DFT results

r2SCAN run on KNaGdTaO5 [P4/nmm], neutral Ta vacancy, Ta-rich finished: unrelaxed formation energy = 18.39 eV, change of net moment = 1 μB